Y3BiS4Se2 (Pm) by r2SCAN+D3(BJ) → unit-cell volume 266.1 Å³, number of formula units Z 1
Sr2TaNbO7 (Cm) by r2SCAN-L → unit-cell volume (22 atoms) 393.5 Å³
face-centered cubic technetium by PBE → unit-cell volume 57.93 Å³, number of atoms in the cell 4, volume per atom 14.48 Å³
YScAl2N4 (R3m) by r2SCAN → unit-cell volume (hexagonal axes) 254.5 Å³, number of formula units Z 3
ReO3-type aluminum fluoride by PET-MAD-S 1.6 (machine-learned potential) → volume of the conventional unit cell (4 atoms) 46.62 Å³
RuIr2O6 (P4_2/mnm) by r2SCAN → unit-cell volume 190.1 Å³, number of formula units Z 2
NaTaSO2 (P4/mmm) by PBE → unit-cell volume (5 atoms) 77.00 Å³, volume per atom 15.40 Å³
chalcopyrite CuInS2 (I-42d) by LAK → unit cell volume 357.1 Å³, number of formula units Z 4, volume per atom 22.32 Å³
Sr2H4Se3S (Cm) by HSE06+D3(BJ) → unit cell volume 452.3 Å³, number of atoms in the cell 20
Ta4Co3Ni (Amm2) by r2SCAN → unit cell volume 224.7 Å³, number of atoms in the cell 16
In5Ga3N8 (P-4) by PET-OMAD-S (machine-learned potential) → volume of the unit cell 221.5 Å³, number of formula units Z 1
Sm2Rh15 (R-3m) by PBE → cell volume V (hexagonal axes, Z = 3) 819.1 Å³
K3SbTe4 (I-43m) by r2SCAN+rVV10 → volume of the unit cell (16 atoms) 601.0 Å³, volume per atom 37.56 Å³
Dy2NiAs2 (P6_3/mmc) by PBE → unit cell volume 207.3 Å³, number of atoms in the cell 10
TaNb3Si3Ge (Pm) by r2SCAN → unit-cell volume 130.4 Å³, number of formula units Z 1, volume per atom 16.30 Å³
RbLi2CuS2 (I4/mmm) by r2SCAN → unit cell volume (Z = 2) 261.6 Å³, volume per atom 21.80 Å³